compound & space group & method & result \\
\hline
Cd$_3$SnAs$_2$Te$_2$ & No. 26 & GGA-PBEsol & unit cell volume 494.1 Å³; number of atoms in the cell 16 \\
Nb$_3$Al$_5$As & No. 5 & PET-OMat-S (machine-learned potential) & unit cell volume 300.3 Å³; number of atoms in the cell 18; volume per atom 16.68 Å³ \\
AcCrAsO$_6$ & No. 5 & r2SCAN+U & unit cell volume 232.2 Å³; number of atoms in the cell 18 \\
HfTi3Zr4N2 & Fmmm & HSE12 & unit cell volume 672.8 Å³; number of formula units Z 4; volume per atom 16.82 Å³ \\
Pb2ZrTiO6 & P4/mmm & GGA-PBEsol & unit cell volume (10 atoms) 131.7 Å³ \\
L12 HfAl$_3$ & - & r²SCAN & unit cell volume 67.01 Å³; number of formula units Z 1 \\
zincblende SiGe & - & GGA-PBEsol & unit cell volume 171.6 Å³; number of formula units Z 4 \\
NpN & No. 225 & r²SCAN & unit cell volume (Z = 4) 122.4 Å³; volume per atom 15.30 Å³ \\
Fe$_2$Te & No. 193 & r²SCAN & unit cell volume (Z = 6) 342.4 Å³ \\
Li2Fe2MoO5 & P-1 & r2SCAN+U & unit cell volume 195.2 Å³; number of formula units Z 2 \\
NaBaTiBiO6 & F-43m & PET-OMAD-S (machine-learned potential) & unit cell volume 529.6 Å³; number of atoms in the cell 40 \\
Hf$_4$AlAsN$_2$ & No. 187 & HSE & unit cell volume 123.8 Å³; number of formula units Z 1; volume per atom 15.48 Å³ \\
CdMnO$_2$ & No. 8 & PET-OMat-S (machine-learned potential) & unit cell volume 373.8 Å³; number of atoms in the cell 24 \\
SrCuAs & No. 194 & TM & unit cell volume 130.3 Å³; number of atoms in the cell 6; volume per atom 21.71 Å³ \\
LaTc$_4$Ge$_2$ & No. 65 & r²SCAN & unit cell volume (Z = 2) 250.5 Å³ \\
Hf2SnS4Se2 & Cm & HSE06+D3(BJ) & unit cell volume 403.8 Å³; number of atoms in the cell 18 \\